First-principles data

Task: estimate the r2SCAN with HSE06 band edges result for a V_{Te} center in Ag6O20Te4W3 (C2/c, #15) (site (0.23, 0.37, 0.65), multiplicity 8, Wyckoff letter f).
Answer: unpaired-spin count for q = +1 1, unpaired-spin count for q = 0 0.00, unpaired-spin count for q = -1 1, unpaired-spin count for q = -2 0.00, unpaired-spin count for q = -3 1 and unpaired-spin count for q = -4 0.00